DFT results

1. ScMgZrPd in P4mm: DFT (r2SCAN) zz component of the Pd electric-field-gradient tensor in its principal axis system -3.00 ×10²¹ V/m², η_Q(Pd) 0.00, Pd quadrupolar coupling constant C_Q (absolute value) 48.0 MHz, highest nuclear quadrupole resonance frequency of palladium 14.4 MHz
2. tetragonal Nb2Co2AlSb in No. 122: DFT (r2SCAN) zz component of the Sb electric-field-gradient tensor in its principal axis system 2.90 ×10²¹ V/m², η_Q(Sb) 0.00, Sb quadrupolar coupling constant C_Q (absolute value) 38.1 MHz, highest nuclear quadrupole resonance frequency of antimony 11.4 MHz
3. Ca4Sb2N in I4/mmm: r2SCAN+rVV10 zz component of the Sb electric-field-gradient tensor in its principal axis system -1.36 ×10²¹ V/m², η_Q(Sb) 0.00, Sb quadrupolar coupling constant C_Q (absolute value) 17.8 MHz, highest nuclear quadrupole resonance frequency of antimony 5.34 MHz, zz component of the N electric-field-gradient tensor in its principal axis system 1.36 ×10²¹ V/m², η_Q(N) 0.00
4. CaLaSbTe in R3m: r2SCAN+rVV10 zz component of the Te electric-field-gradient tensor in its principal axis system -2.43 ×10²¹ V/m², η_Q(Te) 0.00